BaLiBi [P63/mmc] was studied in GGA-PBEsol, where its volume of the unit cell equals 194.3 Å³ and its number of atoms in the cell equals 6.

TaSbO5 [Cmmm] was studied in PET-OMAD-S (machine-learned potential), where its unit-cell volume (28 atoms) equals 519.8 Å³.

Within GGA-PBEsol, L12 VCo3 is found to have a unit cell volume of 41.64 Å³ and a number of atoms in the cell of 4.

La4Ti3O12 [P31c] was studied in r2SCANh, where its volume of the conventional unit cell equals 476.9 Å³ and its number of atoms in the cell equals 38.